First-principles data

C13H12O4 (space group P21, No. 4) by r2SCAN+rVV10 => E_hull 225 meV atom⁻¹, cohesion energy 5.08 eV per atom, crystallographic density Dx 1.51 g/cm3